First-principles data

Holes in the valence band of Pr2BiN in P4/nmm, #129 was studied in r²SCAN+SOC (remark: The undoped crystal's own electrons and holes change the coefficient by 10 μV/K or more up to 10²⁰ per cm³ at 300 K, up to 10²¹ at 600 K and up to 10²¹ at 900 K, and the second set's often at heavier doping and lower temperature too. Those values, of which some even have their sign reversed, hang on the overlap, and on giving electrons and holes the same relaxation time. r2SCAN can close a real gap. In the DFT code and without spin-orbit coupling, HSE06 gives these bands no gap), where its Seebeck coefficient at 300 K (doping 1e+18 per cm³) equals 7 μV/K, its Seebeck coefficient at 300 K (doping 1e+19 per cm³) equals 7 μV/K, its Seebeck coefficient at 300 K (doping 1e+20 per cm³) equals 9 μV/K and its Seebeck coefficient at 300 K (doping 1e+21 per cm³) equals 26 μV/K. Within r²SCAN+SOC, electrons as charge carriers in GaAl3O6 in P-1, #2 is found to have a Seebeck coefficient at 300 K (doping 1e+18 per cm³) of -369 μV/K, a Seebeck coefficient at 300 K (doping 1e+19 per cm³) of -182 μV/K and a Seebeck coefficient at 300 K (doping 1e+20 per cm³) of -53 μV/K.